Computed values

## Ce2ZrSe5 in Pnma, No. 62
DFT (r2SCAN) results
energy above hull (E_hull): 0.0 meV/atom
E_coh: 5.29 eV atom⁻¹
crystal density: 6.40 g cm⁻³

## MgV4O8 in C2, No. 5
r2SCAN+U results
energy above hull (E_hull): 83 meV/atom
crystal density: 4.06 g cm⁻³

## Sr3Al2TiO8 in P-3m1, No. 164
DFT (r2SCAN) results
energy above hull (E_hull): 82 meV/atom
E_coh: 6.11 eV atom⁻¹
crystal density: 4.49 g cm⁻³

## NiAl2O4 in Cm, No. 8
r2SCAN+U results
energy above hull (E_hull): 36 meV/atom
crystal density: 4.48 g cm⁻³
lab value: NiAl2O4 (cubic, Fd-3m): density = 4.45 g/cm³ (theoretical density)

## Ba2Sr3Ca3 in R32, No. 155
DFT (r2SCAN) results
energy above hull (E_hull): 58 meV/atom
E_coh: 1.92 eV atom⁻¹
crystal density: 2.46 g cm⁻³

## NpAmO3 in Pnma
r2SCAN+U results
energy above hull (E_hull): 22 meV/atom
crystal density: 11.17 g cm⁻³

## OsOF3 in Cmcm
r2SCAN+rVV10 results
energy above hull (E_hull): 18 meV/atom
E_coh: 4.58 eV atom⁻¹
crystal density: 7.57 g cm⁻³
formation energy E_f calculated with spin–orbit coupling (SOC): -1.761 eV atom⁻¹

## BaAu2P4 in Fddd, No. 70
DFT (r2SCAN) results
energy above hull (E_hull): 0.0 meV/atom
E_coh: 3.79 eV atom⁻¹
crystal density: 6.67 g cm⁻³
formation energy E_f calculated with spin–orbit coupling (SOC): -0.585 eV atom⁻¹